{"compound": "orthorhombic SiGe", "space_group": "Fmmm", "system": "at 1 GPa", "method": "PBEsol", "lowest q = 0 optical phonon frequency ν_opt (minus sign if imaginary) [cm^-1]": 99.61}
{"compound": "Sr3GeO", "space_group": "Imma", "method": "r²SCAN+rVV10 shifted to the HSE06 gap", "a-axis refractive index at 589 nm": 3.38, "refractive index along the b axis at 589 nm": 3.45, "refractive index for 589 nm light polarised parallel to the c-axis": 3.43}
{"compound": "triclinic Cr7TiO12", "space_group": "P1", "method": "r²SCAN+U", "μ0M [T]": 0.12}
{"compound": "tetragonal Li2UPd5", "space_group": "I4/mmm", "method": "r²SCAN", "electric field gradient Vzz at Li [×10²¹ V/m²]": -0.03}